Computed values

Task: estimate the HSE06 result for F on O's site next to Hf on Al's site in θ-Al2O3 [C2/m] (remark: shallow levels aren't counted).
Answer: upper limit of the stable charge-state range 2 e and lowest charge at which the defect is stable -2 e